First-principles data

SnBi2Se in P2_1/m by r2SCAN+rVV10 → ΔE_hull 85 meV/atom, cohesive energy (E_coh) 2.97 eV per atom, total density of states (TDOS) at E_F 0.20 per eV per atom, bare Sommerfeld coefficient 1.84 mJ/(mol K²), crystal density 8.23 g/cm3, E_form (SOC) -0.142 eV per atom
ZrRhIrIn in F-43m by DFT-r2SCAN → ΔE_hull 39 meV/atom, cohesive energy (E_coh) 5.92 eV per atom, total density of states (TDOS) at E_F 0.69 per eV per atom, bare Sommerfeld coefficient 6.48 mJ/(mol K²), crystal density 12.17 g/cm3, E_form (SOC) -0.751 eV per atom
SrAu3In3 in Pmmn by DFT-r2SCAN → electronic contribution to the heat capacity 1.4 J/(mol K)
Sn2O(SO4) in P-421c by DFT-r2SCAN → isochoric heat capacity C_V at T = 50 K 45.6 J/(mol K), isochoric heat capacity C_V at T = 100 K 81.6 J/(mol K), isochoric heat capacity C_V at T = 200 K 120.8 J/(mol K), isochoric heat capacity C_V at T = 298 K 144.0 J/(mol K), isochoric heat capacity C_V at T = 600 K 178.4 J/(mol K), isochoric heat capacity C_V at T = 1000 K 190.4 J/(mol K)
BaPtBi in C2/m by r2SCAN+rVV10 → ΔE_hull 15 meV/atom, cohesive energy (E_coh) 4.49 eV per atom, total density of states (TDOS) at E_F 0.48 per eV per atom, bare Sommerfeld coefficient 3.39 mJ/(mol K²), crystal density 9.74 g/cm3, E_form (SOC) -0.808 eV per atom
Y2Ge3 in P-1 by r2SCAN, harmonic, at constant volume → C_V(298 K) from r2SCAN harmonic phonons 119.5 J/(mol K)
Bi3InMo2O12 in C2/c by DFT-r2SCAN → vibrational contribution to the entropy at 50 K 49 J/(mol K), vibrational contribution to the entropy at 100 K 142 J/(mol K), vibrational contribution to the entropy at 200 K 310 J/(mol K), vibrational contribution to the entropy at 298 K 439 J/(mol K), vibrational contribution to the entropy at 600 K 711 J/(mol K), vibrational contribution to the entropy at 1000 K 931 J/(mol K)
NaIrSe2 in P63/mmc by self-consistent phonons (a learned potential corrected by r2SCAN+rVV10, on DFT's structure as the potential relaxed it when warm) → lowest temperature of dynamical stability from SCPH with an r2SCAN-corrected MLIP 0.0 K, degree of anharmonicity σ at 300 K from SCPH with a machine-learned potential corrected to r2SCAN, neglecting zero-point vibrations 0.17, static frequency of the softest cell-doubling mode at 300 K (SCPH, r2SCAN-corrected potential) 15 cm⁻¹, static ω(Γ) of the lowest optical branch at T = 300 K (SCPH, ML potential corrected to r2SCAN) 22 cm⁻¹, static frequency of the softest supercell mode at 300 K from SCPH with an r2SCAN-corrected MLIP 15 cm⁻¹, S_vib (300 K, SCPH, r2SCAN-corrected MLIP) 133.2 J/(mol K)
LiCr4GaC2 in Pmma, double counting: fixed, bands: pbesol, kelvin: 600 by PBEsol+DMFT at 600 K with a fixed double counting → minimum of the magnetic-ion character at the VBM and at the CBM (DMFT, 0 if gapless or if the gap is set by a wide band) 0.00 %, electronic heat capacity coefficient by DMFT 32.8 mJ/(mol K²)
PbCo2(HPO3)3 in Cm by r2SCAN+U → isochoric heat capacity C_V at T = 50 K 58 J/(mol K), isochoric heat capacity C_V at T = 100 K 135 J/(mol K), isochoric heat capacity C_V at T = 200 K 223 J/(mol K), isochoric heat capacity C_V at T = 298 K 277 J/(mol K), isochoric heat capacity C_V at T = 600 K 365 J/(mol K), isochoric heat capacity C_V at T = 1000 K 407 J/(mol K)
Ca7Ge2S6 in R-3m by r2SCAN+rVV10, harmonic → upper-to-lower edge frequency ratio of the lowest phonon band gap (r2SCAN, 1 if no gap) 1, DFT-r2SCAN zero point energy 36.6 meV/atom, DFT (r2SCAN) vibrational entropy at T = 298 K 429 J/(mol K)
P2O5 in C2 by r2SCAN+rVV10, harmonic → upper-to-lower edge frequency ratio of the lowest phonon band gap (r2SCAN, 1 if no gap) 1.01, DFT-r2SCAN zero point energy 105.6 meV/atom, DFT (r2SCAN) vibrational entropy at T = 298 K 102.2 J/(mol K); vs experiment: P4O10 (phase not stated): standard entropy = 228.9 J/(mol K) (298 K)